Computed values

When an O vacancy defect in amorphous In40O60 (mean across sites, Fermi energy at the valence band edge, with molecular O2 as the reference state) is calculated with HSE06 (remark: this method failed its lab check; a learned potential made the glass), the formation energy for q = 0 is 3.40 eV.